DFT results

Task: estimate the SevenNet-l3i5 (machine-learned potential) result for MoReO6 in P4mm.
Answer: cell volume (Z = 1) 111.8 Å³